Computed values

With r²SCAN+rVV10, we obtain for Hf₀.₅₁Al₀.₄₉OxNy glass (N/(N+O) = 0.14) (remark: a learned potential made the glass) a volumetric mass density of 7.09 g/cc.
With r²SCAN+rVV10, we obtain for In₀.₄₆Ga₀.₃₇Sn₀.₁₇O₁.₅₈₅ glass (remark: a learned potential made the glass) a volumetric mass density of 6.29 g/cc.
Calculations on Ba2 Ni1 Zn4 in No. 139 with r2SCAN meta-GGA yield a stiffness coefficient c11 of 95.0 GPa, a stiffness coefficient c12 of 7.5 GPa, a stiffness coefficient c13 of 16.4 GPa, a stiffness coefficient c33 of 59.7 GPa, a stiffness coefficient c44 of 4.0 GPa and a stiffness coefficient c66 of 17.3 GPa.
With r2SCAN meta-GGA, we obtain for Bi1 Mg3 Sc4 in No. 12 a scandium 3d occupation number per atom of 2.1, a band center ε_3d − E_F of occupied Sc states of -1.06 eV, a bismuth 6s occupation number per atom of 1.7, a band center ε_6s − E_F of occupied Bi states of -11.64 eV, a bismuth 6p occupation number per atom of 4.1 and a band center ε_6p − E_F of occupied Bi states of -3.38 eV.
Calculations on C9H12CuN4O4 in P-1 with r²SCAN+rVV10 yield a calculated band gap E_g of 1.9 eV.
With r²SCAN with HSE06 band edges, we obtain for interstitial H in LiZn(CO3)(OH) in Pmn21 (in the growth that favours it most) a defect formation enthalpy with the Fermi energy at midgap of 1.40 eV.
Calculations on La1 Na2 Pr1 S4 in No. 10 with r²SCAN+rVV10 yield an average volume per atom of 25 A^3/atom.
With r²SCAN with spin–orbit coupling, we obtain for Co5 Ni3 in No. 65 a spin-only magnetisation of 1.56 T.
With r2SCAN meta-GGA, we obtain for the (100) Mn1 Se8 V4 surface in No. 216 (top layer 2 Se, then 2 Se and 2 V) a surface energy per unit area of 0.3 J/m2.
With r2SCAN meta-GGA, we obtain for Ca3 La2 N6 Pu1 in No. 12 an average volume per atom of 16 A^3/atom.
With r2SCAN meta-GGA, we obtain for Cu1 Pd2 Zn3 Zr3 in No. 189 a Pd quadrupolar coupling constant C_Q (absolute value) of 223 MHz, a highest pure quadrupole resonance frequency of palladium of 66.8 MHz, a V_zz at the Cu nucleus of 1.20 ×10²¹ V/m², an electric field gradient asymmetry η at the copper nucleus of 0.00, a Cu quadrupolar coupling constant C_Q (absolute value) of 6.39 MHz and a highest pure quadrupole resonance frequency of copper of 3.19 MHz.
With r²SCAN+rVV10, we obtain for Mn1 Ni1 Te3 in No. 156 a site magnetic moment (max.) of 4.27 Bohr magnetons, a saturation magnetization of 0.01 T, an absolute spin polarisation at the Fermi level of 9 % and an E(lowest non-FM order) − E(FM) of -158 meV per magnetic atom.
With HSE06 hybrid DFT, we obtain for Ag4 In1 Sb1 Sn2 in No. 139 a calculated band gap E_g of 0.0 eV.
With r2SCAN meta-GGA, we obtain for Al1 In1 Ra1 Te4 in No. 23 ([100] axis strained uniaxially by +2.4%) a min. optical phonon freq. at Γ (imag. as negative) of 26.24 1/cm.
With r2SCAN meta-GGA, we obtain for Ba1 Bi1 O5 V1 in No. 2 a conduction-band density-of-states effective mass of 5.2 m_0, an electron effective density of states (Nc) at room temperature of 3e+20 cm^-3, a CB1–CB2 separation of 0.18 eV, an effective mass of a hole (m*_h) of 2.7 m_0, a valence band DOS mass of 2.8 m_0 and an effective DOS N_v (T = 300 K) of 1.2e+20 cm^-3.
Calculations on Ag3 Bi3 Se8 Sn1 in No. 166 with HSE06 with spin–orbit coupling yield an intrinsic electron or hole concentration at room temperature of 3e+15 cm^-3, an intrinsic electron or hole concentration at 600 K of 8e+17 cm^-3 and an intrinsic electron or hole concentration at 900 K of 7.8e+18 cm^-3.
With r²SCAN+rVV10, we obtain for an isolated Ga solute atom in Cu2 Ge1 Te3 in No. 44 (remark: it replaces Ge) a heat of solution ΔH_sol at the solubility limit of -0.13 eV and a solute relaxation volume of -3.1 Å³ per solute atom.
Calculations on SnSi3Ge6 in Cm (+3.38% shear strain between [010] and [100]) with HSE06 hybrid DFT yield a calculated band gap E_g of 0.8 eV.
With r2SCAN meta-GGA, we obtain for Cr1 H6 Lu2 in No. 225 an average atomic basin volume of lutetium from Bader analysis of 13.5 Å3, an average atomic basin volume of chromium from Bader analysis of 11.2 Å3 and an average atomic basin volume of hydrogen from Bader analysis of 6.7 Å3.
Calculations on BaWO4 in I41/amd with r2SCAN meta-GGA yield a ΔH_f of -2.8 eV per atom. In experiments on BaWO4 (I41/a), the formation enthalpy is -407.7 kcal/mol (298 K).
With HSE06+D3, we obtain for C8H24Ga2N2 in P21/c an avg. NN distance at the Ga site (2 neighbors) of 1.555 Å.
Calculations on Ca2CoRhN2 in Pmmm with r2SCAN meta-GGA yield a maximum spin moment within an atomic sphere of 1.53 Bohr magnetons.
With r²SCAN+U, we obtain for Ba3Hf2VO9 in C2/m a one-dimensional rms displacement of Ba atoms at 0 K of 0.035 Å, a one-dimensional rms displacement of Hf atoms at 0 K of 0.026 Å, a one-dimensional rms displacement of V atoms at 0 K of 0.037 Å and a one-dimensional rms displacement of O atoms at 0 K of 0.058 Å.
Calculations on Ga2B4N5Sb in P3m1 with HSE06 hybrid DFT yield a D(E) averaged from about 0.4 eV below to about 0.4 eV above E_F of 0.131 states/eV per atom.